DFT results

Task: estimate the r2SCAN meta-GGA result for FeIr2 in I4/mmm.
Answer: E above hull 70 meV per atom, cohesive energy Ec 6.38 eV atom⁻¹, electronic DOS g(EF) 0.85 per eV per atom, band-structure Sommerfeld coefficient γ_band 6.00 mJ/(mol K²), density ρ 18.01 g cm⁻³ and DFT+SOC formation energy -0.078 eV atom⁻¹

Q: What does r2SCAN+rVV10 give for monoclinic Ba₃SrIr in Cc?
A: The E above hull is 14 meV per atom, the cohesive energy Ec is 3.41 eV atom⁻¹, the electronic DOS g(EF) is 0.74 per eV per atom, the band-structure Sommerfeld coefficient γ_band is 8.70 mJ/(mol K²), the density ρ is 4.64 g cm⁻³ and the DFT+SOC formation energy is -0.137 eV atom⁻¹.

Task: estimate the r2SCAN meta-GGA result for orthorhombic TaVW₆ in Cmmm.
Answer: E above hull 22 meV per atom, cohesive energy Ec 7.63 eV atom⁻¹, electronic DOS g(EF) 0.35 per eV per atom, band-structure Sommerfeld coefficient γ_band 6.48 mJ/(mol K²), density ρ 17.56 g cm⁻³ and DFT+SOC formation energy -0.067 eV atom⁻¹

Q: What does r2SCAN meta-GGA give for MgRu2P in Cmcm?
A: The E above hull is 14 meV per atom, the cohesive energy Ec is 4.93 eV atom⁻¹, the electronic DOS g(EF) is 0.43 per eV per atom, the band-structure Sommerfeld coefficient γ_band is 4.08 mJ/(mol K²) and the density ρ is 7.48 g cm⁻³.

Q: What does r2SCAN meta-GGA give for Pd8Si2As in C2/m?
A: The E above hull is 7 meV per atom, the cohesive energy Ec is 4.64 eV atom⁻¹, the electronic DOS g(EF) is 0.35 per eV per atom, the band-structure Sommerfeld coefficient γ_band is 8.9 mJ/(mol K²) and the density ρ is 10.07 g cm⁻³.

Task: estimate the r2SCAN meta-GGA result for tetragonal LaSc₄Al₅ in P4/mmm.
Answer: E above hull 34 meV per atom, cohesive energy Ec 4.24 eV atom⁻¹, electronic DOS g(EF) 0.43 per eV per atom, band-structure Sommerfeld coefficient γ_band 10.2 mJ/(mol K²) and density ρ 3.63 g cm⁻³

Q: What does PBEsol+DMFT give for a (110)-oriented cubic WCr surface in Pm3̄m (4.2 Å film)?
A: The γel is 7.120 mJ/(mol K²).

Q: What does r2SCAN meta-GGA give for rhombohedral La₄Ti₃O₁₂ in R3̄?
A: The B(300 K) is 154 GPa, the heat capacity at constant pressure (T = 300 K) is 386 J/(mol K) and the specific heat c at room temperature is 0.432 J/(g K).

Q: What does PBEsol+DMFT give for monoclinic Sr₂RuCuZn₆ in C2/m?
A: The γel is 12.99 mJ/(mol K²).

Task: estimate the r2SCAN meta-GGA result for orthorhombic Ta₃Co₄B₇ in Cmcm.
Answer: E above hull 7 meV per atom, cohesive energy Ec 6.72 eV atom⁻¹, electronic DOS g(EF) 0.35 per eV per atom, band-structure Sommerfeld coefficient γ_band 11.6 mJ/(mol K²), density ρ 11.12 g cm⁻³ and DFT+SOC formation energy -0.572 eV atom⁻¹

Task: estimate the r2SCAN meta-GGA result for tetragonal La₂Ir₄CuSi₃ in P4̄m2.
Answer: E above hull 41 meV per atom, cohesive energy Ec 6.38 eV atom⁻¹, electronic DOS g(EF) 0.53 per eV per atom, band-structure Sommerfeld coefficient γ_band 12.5 mJ/(mol K²), density ρ 11.28 g cm⁻³ and DFT+SOC formation energy -0.939 eV atom⁻¹

Q: What does PBEsol+DMFT give for Ti2Se in P63/mmc?
A: The γel is 5.208 mJ/(mol K²).

Task: estimate the harmonic phonons (r2SCAN+U, with PBEsol+U's Born charges) result for triclinic MgW₄O₁₂ in P1.
Answer: phonon entropy at 298 K calculated with r²SCAN+U 313 J/(mol K), r2SCAN+U harmonic constant-volume heat capacity at 298 K 314 J/(mol K), min ωph(q) over cell-doubling q (r2SCAN+U, < 0 if imaginary) 42 1/cm, first phononic bandgap edge ratio f_upper/f_lower from r2SCAN+U (1 when there is no gap) 1.02, highest zone-centre mode frequency from r²SCAN+U, neglecting LO–TO splitting 969 1/cm and frequency of the most unstable phonon mode from r²SCAN+U (negative, or 0 if all modes are stable) 0 1/cm

Q: What does r2SCAN meta-GGA give for tetragonal PrIrP in I4₁md (remark: 4f levels left out)?
A: The E above hull is 58 meV per atom, the electronic DOS g(EF) is 0.56 per eV per atom, the band-structure Sommerfeld coefficient γ_band is 3.96 mJ/(mol K²), the density ρ is 9.97 g cm⁻³ and the DFT+SOC formation energy is -1.268 eV atom⁻¹.

Task: estimate the r2SCAN meta-GGA result for orthorhombic Sc₅TiIn₆ in Immm.
Answer: E above hull 0.0 meV per atom, cohesive energy Ec 3.78 eV atom⁻¹, electronic DOS g(EF) 0.48 per eV per atom, band-structure Sommerfeld coefficient γ_band 13.7 mJ/(mol K²) and density ρ 6.11 g cm⁻³

Task: estimate the r2SCAN meta-GGA result for cubic Ba₃Mg₂₀In₁₄ in Pm3̄m.
Answer: E above hull 0.0 meV per atom, cohesive energy Ec 2.28 eV atom⁻¹, electronic DOS g(EF) 0.38 per eV per atom, band-structure Sommerfeld coefficient γ_band 32.9 mJ/(mol K²) and density ρ 4.47 g cm⁻³

Q: What does PBEsol+DMFT give for tetragonal TiTa₅Pt₂ in P4̄m2?
A: The γel is 12.944 mJ/(mol K²).

Q: What does r2SCAN meta-GGA give for orthorhombic Zn₅Ga in Amm2?
A: The E above hull is 51 meV per atom, the cohesive energy Ec is 1.65 eV atom⁻¹, the electronic DOS g(EF) is 0.24 per eV per atom, the band-structure Sommerfeld coefficient γ_band is 3.36 mJ/(mol K²) and the density ρ is 7.22 g cm⁻³.

Q: What does r2SCAN meta-GGA give for Li6Au5Cd in Immm?
A: The E above hull is 4 meV per atom, the cohesive energy Ec is 2.80 eV atom⁻¹, the electronic DOS g(EF) is 0.25 per eV per atom, the band-structure Sommerfeld coefficient γ_band is 7.1 mJ/(mol K²), the density ρ is 10.42 g cm⁻³ and the DFT+SOC formation energy is -0.491 eV atom⁻¹.

Q: What does r2SCAN meta-GGA give for CaRhBN in P4/nmm?
A: The E above hull is 14 meV per atom, the cohesive energy Ec is 5.63 eV atom⁻¹, the electronic DOS g(EF) is 0.24 per eV per atom, the band-structure Sommerfeld coefficient γ_band is 2.24 mJ/(mol K²) and the density ρ is 5.37 g cm⁻³.

Q: What does r2SCAN meta-GGA give for tetragonal Li₄LaAg₅ in P4/mmm?
A: The E above hull is 48 meV per atom, the cohesive energy Ec is 2.62 eV atom⁻¹, the electronic DOS g(EF) is 0.42 per eV per atom, the band-structure Sommerfeld coefficient γ_band is 9.8 mJ/(mol K²) and the density ρ is 6.54 g cm⁻³.

Q: What does r2SCAN meta-GGA give for rhombohedral Pd₁₂Cu₆Te in R3̄?
A: The E above hull is 38 meV per atom, the cohesive energy Ec is 4.04 eV atom⁻¹, the electronic DOS g(EF) is 0.68 per eV per atom, the band-structure Sommerfeld coefficient γ_band is 30.6 mJ/(mol K²), the density ρ is 10.93 g cm⁻³ and the DFT+SOC formation energy is -0.102 eV atom⁻¹.

Q: What does r2SCAN meta-GGA give for orthorhombic DyWB₄ in Pbam?
A: The vibrational entropy at 50 K is 4.2 J/(mol K), the vibrational entropy at 100 K is 21.0 J/(mol K), the vibrational entropy at 200 K is 56.4 J/(mol K), the vibrational entropy at 298 K is 90.6 J/(mol K), the vibrational entropy at 600 K is 172.2 J/(mol K) and the vibrational entropy at 1000 K is 243.0 J/(mol K).

Q: What does PBEsol+DMFT give for D1a TiCu₄?
A: The γel is 7.060 mJ/(mol K²).